DFT results

At the r²SCAN+rVV10 level, ScCdIn2 in P4/mmm shows a magnetic moment of 0.00 μB per atom.
According to optB88-vdW, Ba2Cd2O2SeTe in P3m1 (remark: doubtful: it includes the strain energy of another functional's geometry) has a formation energy of -1.76 eV/atom.